Calculated properties

Formula & Space group & System & Method & Remark & Result \\
\hline
cubic ZrIrBi & F-43m & electron carriers & r²SCAN + spin-orbit coupling & The undoped crystal's own electrons and holes change the coefficient by 10 μV/K or more up to 10¹⁸ per cm³ at 600 K and up to 10¹⁹ at 900 K, and the second set's often at heavier doping and lower temperature too. Those values hang on the gap, and on giving electrons and holes the same relaxation time. HSE06 gives these bands a gap of 0.77 eV & max. power factor/τ (T = 300 K) 1.1 ×10¹⁰ W/(m K² s); max. power factor/τ (T = 600 K) 3.0 ×10¹⁰ W/(m K² s); max. power factor/τ (T = 900 K) 7.3 ×10¹⁰ W/(m K² s) \\
monoclinic Fe$_3$Co$_7$(010) surface & C2/m & - & r²SCAN & - & adsorption energy of the undissociated H$_2$ molecule with the r²SCAN meta-GGA -0.16 eV \\
GaMn2O7Sr2Y & No. 46 & - & r²SCAN+U & - & avg. Bader charge (Sr) 1.60 e; avg. Bader charge (Y) 2.19 e; avg. Bader charge (Mn) 1.43 e; avg. Bader charge (Ga) 1.86 e; avg. Bader charge (O) -1.44 e \\
Cm ScAl3N4(010) [wurtzite (11-20)] on Pna21 ZnGeN2(010) & - & - & r²SCAN+rVV10 & - & work of separation (WoS) 4.22 J/m2; shortest distance across the interface 1.86 Å; interfacial dipole energy -1.65 eV \\
monoclinic La$_3$Mg$_2$Ag$_4$ & C2/m & - & r²SCAN & - & ħω_p 3.05 eV; root mean square (RMS) electron velocity on the Fermi surface 3.94 ×10⁵ m/s; interconnect figure of merit ρλ 22.6 ×10⁻¹⁶ Ω m²; smallest intraband plasma frequency 2.61 eV; ω$_p$,max 3.73 eV; figure of merit ρλ along the optimal transport axis 15.8 ×10⁻¹⁶ Ω m² \\
ScMg2Cu & I4/mmm & - & r²SCAN & - & volume-normalized absorption cross section of a small nanosphere in water (400–700 nm) 26 μm²/μm³; volume-normalized absorption cross section of a small nanosphere in water (700–1350 nm) 5.7 μm²/μm³ \\
tetragonal SrMgRh$_2$Ge$_2$ & P4mm & - & r²SCAN & - & ρλ along the worst axis 22.4 ×10⁻¹⁶ Ω m² \\
orthorhombic Ca$_2$Si(100) surface & - & Ca termination above Ca and 2 Si, from the bulk band edges & r²SCAN & - & valence band maximum below the vacuum level 2.37 eV \\
RbKGeTeSe2 & C2/m & - & r²SCAN+rVV10 & - & centroid of the occupied Se 4p PDOS (E$_{VBM}$ = 0) -1.68 eV \\
orthorhombic AlTaO$_4$ & Pbcn & O$_\text{i}$ & r²SCAN with HSE06 band edges & - & ZPL (h⁺ capture at q = -2) 2.81 eV; Franck-Condon shift d$_{FC}$ for capture of a hole by a center of charge -2 1.32 eV; mean phonon energy E$_{ph}$ for capture of a hole by the -2 charge state 55 meV; lower bound on the Huang–Rhys factor S for hole capture in charge state -2 24.2; classical barrier for nonradiative hole capture in charge state -2 0.42 eV; E$_{em}$ (radiative h⁺ capture, initial charge -2) 1.49 eV \\
hexagonal Sc$_5$C$_3$N & P6$_3$mc & - & HSE & - & calculated smallest valence-to-conduction band gap at the same k-point 0.684 eV \\
monoclinic Ti$_2$TaNbC$_4$ & P2/m & - & r²SCAN & - & unscreened intraband plasma energy 6.04 eV; lowest of the three principal unscreened plasma energies 5.97 eV; lowest plasmon energy 23.20 eV; solar-weighted absorptance of an optically thick sample 48 %; luminous transmittance T$_{lum}$ for a 10 nm thin film 44 %; width of the hyperbolic frequency range 0.00 eV \\
Ta2Pt3Se8 & Pbam & interstitial Pt, in the growth that favours it most & r²SCAN with HSE06 band edges & - & energy of formation for net charge +2 with the electron chemical potential at the VBM 1.94 eV; energy of formation for net charge +1 with the electron chemical potential at the VBM 1.54 eV; energy of formation for net charge 0 with the electron chemical potential at the VBM 2.04 eV; energy of formation for net charge -1 with the electron chemical potential at the VBM 3.54 eV; energy of formation for net charge -2 with the electron chemical potential at the VBM 5.11 eV \\
tetragonal MnNi$_3$ & I4/mmm & - & GGA-PBEsol & - & minority-spin electron-phonon coupling constant λ 0.19; λ$_{tr}$ (minority spin) 0.23 \\
monoclinic ZnNiSi$_2$O$_6$ & C2/c & - & r²SCAN+U and HSE06 & - & vibrational frequency with the highest IR intensity 892 cm-1; integrated molar absorption coefficient of the strongest IR band 1385 km/mol; total infrared intensity 6872 km/mol; highest polar LO phonon frequency 1129 cm-1 \\
tetragonal La$_2$RhBi$_4$ & P-4m2 & - & r²SCAN+rVV10 & - & calculated band gap E$_g$ 0.00 eV \\